Simulation summary

With r2SCAN+rVV10, we obtain for Fm-3m RbI(100) on a Pmc2<sub>1</sub> ScAlN<sub>2</sub>(010) [wurtzite (10-10)] substrate an interface separation energy of 0.838 J/m2, a minimum atom–atom distance between film and substrate of 2.91 Å and an interface dipole potential step ΔV of -0.427 eV. With r²SCAN, we obtain for the titanium aluminum oxide Ti<sub>3</sub>AlO [Cmcm] an Im ε<sub>inter</sub> at ħω = 3 eV of 14 and an Im ε<sub>inter</sub> at ħω = 5 eV of 7.1. Calculations on SrMg2Ag4Zn [R-3m] with r²SCAN yield a CIELAB lightness L* of 86, a CIELAB a* of 10, a b* of -2 and a metric chroma C*<sub>ab</sub> of 10. Calculations on Al<sub>2</sub>MnI<sub>2</sub>Br<sub>6</sub> [C2/m] with HSE06 yield a calculated smallest valence-to-conduction band separation at the same k-point of 4.37 eV and a calculated band gap with SOC of 4.18 eV. With RPA@r2SCAN, we obtain for the rubidium gold chloride Rb<sub>2</sub>AuCl [R-3m] a formation energy from the elements of -1.3 eV per atom. With r²SCAN, we obtain for Na<sub>2</sub>HF [R-3m] an average QTAIM charge of Na of 0.86 e, an average QTAIM charge of H of -0.81 e and an average QTAIM charge of F of -0.91 e. With r2SCAN+U, we obtain for CuFeP<sub>2</sub>O<sub>8</sub> [P1] an atomic volume of 12 Å³/atom. Calculations on neutral antisite Ru on the Ni sublattice in barium nickel ruthenium germanide BaNiRuGe<sub>2</sub> [I-4m2] (25-atom cell, chemical potentials of the pure elements) with r²SCAN yield a ΔE<sub>f</sub> of 0.2 eV. Calculations on the bismuth scandium sulfide BiScS<sub>2</sub> [C2/c] with r2SCAN+rVV10 yield a number of electrons in occupied 6s states per Bi atom of 1.9, a barycentre of the filled part of the Bi 6s band referenced to the Fermi energy of -10.90 eV, a number of electrons in occupied 6p states per Bi atom of 2.7, a barycentre of the filled part of the Bi 6p band referenced to the Fermi energy of -2.94 eV, a number of electrons in occupied 3d states per Sc atom of 1.6 and a number of electrons in occupied 3p states per S atom of 4.8. With GGA-PBEsol, we obtain for the lead cadmium tin telluride Pb<sub>2</sub>CdSnTe<sub>4</sub> [I4/mmm] an E − E(P4mm order, 29% unlike pairs) of -0.649 meV per atom. With r²SCAN, we obtain for Zn3Se2Te [P3m1] a conduction-band effective mass of 0.13 m0. Calculations on the Sr-Ca-Sn compound SrCa<sub>3</sub>Sn<sub>2</sub> [Pmc2<sub>1</sub>] with r²SCAN yield a conduction-band effective mass of 0.27 m0. With r2SCAN+rVV10, we obtain for Cu2Ga2Te3S [C2] a specific heat at constant volume at 298 K of 0.277 J/g·K. With r²SCAN, we obtain for a single copper impurity atom in rhenium boride Re<sub>5</sub>B<sub>6</sub> [P6<sub>3</sub>/mmc] a solution enthalpy ΔH<sub>sol</sub> of copper of 2.33 eV, a copper solution energy E<sub>sol</sub> at saturation of 2.33 eV, a Cu-induced volume change per dopant atom of -1.7 Å^3 and an enthalpy of solution at saturation relative to that from the pure element of 0.00 eV. Calculations on the (103) surface of CeRu2Si2 [I4/mmm] (ending in Ru over Si) with r²SCAN yield an isotropic surface stress f (tensile positive) of 0.6 N/m. With r²SCAN, we obtain for HfTaAs<sub>3</sub>O<sub>12</sub> [R3c] an EFG V<sub>zz</sub> (Hf) of 5.32 ×10²¹ V/m², an electric field gradient asymmetry η at the hafnium nucleus of 0.00, an absolute value of eQV_zz/h at the hafnium nucleus of 434 MHz, a highest pure quadrupole resonance frequency of hafnium of 92.9 MHz, an EFG V<sub>zz</sub> (Ta) of -0.45 ×10²¹ V/m² and an electric field gradient asymmetry η at the tantalum nucleus of 0.00. With r2SCAN+rVV10 with HSE06 band edges, we obtain for F-43m CdSe(110)/Aea2 Si<sub>2</sub>CN<sub>4</sub>(100) a VBM of CdSe relative to Si<sub>2</sub>CN<sub>4</sub> of 1.76 eV and a CBM of CdSe relative to Si<sub>2</sub>CN<sub>4</sub> of -2.62 eV. Calculations on NiMnO<sub>3</sub>H [Cmc2<sub>1</sub>] with HSE06 yield a calculated bandgap of 3.6 eV. Calculations on a (111)-oriented surface of thorium(IV) oxide [Fm-3m] (top layer O, then Th) with r²SCAN yield a filled surface-state level above E<sub>v</sub> of 0.13 eV and an isotropic surface stress f (tensile positive) of 3.4 N/m. With r2SCAN+SOC, we obtain for the mercury tin sulfide HgSnS [P3m1] a SOC-corrected r2SCAN band gap of 0.44 eV. Calculations on the Hf-Pd-Au compound HfPd<sub>12</sub>Au<sub>6</sub> [R-3] with r²SCAN yield an electric field gradient asymmetry η at the hafnium nucleus of 0.00. Calculations on the Sc-Cu-Zn compound ScCu<sub>6</sub>Zn<sub>6</sub> [Immm] with r²SCAN yield a C44 of 30.6 GPa, a C55 of 42.2 GPa and a C66 of 28.1 GPa. Calculations on TaVFe4 [F-43m] with r²SCAN yield an average QTAIM atomic volume of Ta of 15.3 Å^3, an average QTAIM atomic volume of V of 11.1 Å^3 and an average QTAIM atomic volume of Fe of 12.7 Å^3. With HSE06, we obtain for the lanthanum bismuth copper oxide La<sub>3</sub>BiCu<sub>2</sub>O<sub>8</sub> [P4mm] a size of the largest magnetic moment inside any copper atomic sphere of 0.66 Bohr magnetons. Calculations on the Sr-Ca-Ga compound SrCa<sub>3</sub>Ga<sub>2</sub> [Pmc2<sub>1</sub>] with r²SCAN yield an EFG V<sub>zz</sub> (Sr) of 3.17 ×10²¹ V/m², an electric field gradient asymmetry η at the strontium nucleus of 0.10, an absolute value of eQV_zz/h at the strontium nucleus of 23.4 MHz and a highest pure quadrupole resonance frequency of strontium of 3.89 MHz. Calculations on Ni4Ag [I4/m] with SevenNet-l3i5 (machine-learned potential) yield a lowest optical phonon frequency at Γ (imaginary shown as negative) of 147.2 cm-1. With r2SCAN shifted to the HSE06 gap, we obtain for Ca3O2(AsO4) [Cmc21] a calculated optical absorption onset relative to E<sub>g</sub> of 0.02 eV, a photon energy at which the direct absorption coefficient reaches 10 μm⁻¹ of 2.51 eV, an absorption coefficient at 589 nm from direct transitions of 0.00 per μm and an ideal PCE at 0.5 μm absorber thickness (direct transitions only) of 12.7 %. Calculations on SrRhZn2 [R-3m] with r²SCAN yield an unscreened plasma frequency of 4.04 eV, a √⟨v_F²⟩ of 5.68 ×10⁵ m/s, a ρ<sub>0</sub> × λ of 19.2 ×10⁻¹⁶ Ω m², a lowest plasma frequency ω<sub>p</sub> of 2.06 eV, a largest principal plasma frequency of 4.73 eV and a ρ<sub>0λ</sub> along the best axis of 14.5 ×10⁻¹⁶ Ω m². Calculations on the La-Rh-Pt compound La<sub>3</sub>RhPt [P2<sub>1</sub>/m] with r²SCAN yield a C11 of 79.4 GPa, a C12 of 41.6 GPa, a C13 of 43.8 GPa, a C22 of 96.3 GPa, a C23 of 49.3 GPa and a C33 of 74.5 GPa. With r2SCAN+rVV10, we obtain for Ba6Pt2P [C2/m] an unscreened Drude plasma frequency ħω_p of 1.59 eV, a minimum unscreened plasma energy over polarizations of 1.36 eV, an energy of the lowest-lying plasmon of 6.17 eV, a solar absorptivity of the opaque material of 62 %, a T<sub>lum</sub> (film thickness 10 nm) of 63 % and a width of the photon-energy range with hyperbolic dispersion of 0.00 eV. With r²SCAN, we obtain for xenotime-type lutetium orthoarsenate a single-axis rms displacement u<sub>rms</sub> (Lu, 0 K) of 0.029 Å, a single-axis rms displacement u<sub>rms</sub> (As, 0 K) of 0.033 Å and a single-axis rms displacement u<sub>rms</sub> (O, 0 K) of 0.058 Å. With r²SCAN, we obtain for D0c AlPt<sub>3</sub> (remark: metallic, and in good metals electrons carry most of the heat) a bulk/shear modulus ratio of 3.19, a longitudinal elastic wave velocity (v<sub>l</sub>) of 4.45 km s⁻¹, a transverse acoustic velocity of 2.09 km s⁻¹, a mean sound speed of 2.35 km s⁻¹, a Θ<sub>D</sub> of 286 K and a minimum lattice thermal conductivity κ<sub>min</sub> of 0.80 W/m·K.